tetragonal lanthanum nickel germanide LaNi₂Ge₂ in P4/nmm / r2SCAN / resistivity times mean free path along worst axis 22.0 ×10⁻¹⁶ Ω m²
orthorhombic intermetallic CaMg₂Cu in Cmcm / r2SCAN / resistivity times mean free path along worst axis 21.0 ×10⁻¹⁶ Ω m²